First-principles data

Crystal & Space group & lab value & Functional & Result \\
\hline
bronze-phase TiO2 & - & TiO2 (rutile, P42/mnm): mean surface energy 2.2 J/m² (anhydrous surface) & r²SCAN+U & mean surface energy of the equilibrium shape 0.81 J/m²; share of the equilibrium shape on its main form of face 36 %; flatness of the equilibrium shape 1.12; elongation of the equilibrium shape 1.36; sphericity of the equilibrium shape 0.86; formation energy of a 5 nm particle -3.211 eV per atom \\
monoclinic C14H12BBrN2O2 & C2/m, No. 12 & - & r²SCAN+rVV10 shifted to the HSE06 gap & onset of direct absorption at 1 per μm 3.92 eV; calculated onset above band gap 0.27 eV; onset of direct absorption at 10 per μm 4.49 eV; direct absorption at 589 nm 0.00 per μm; efficiency of an ideal solar cell 0.5 μm thick by direct absorption 0.2 % \\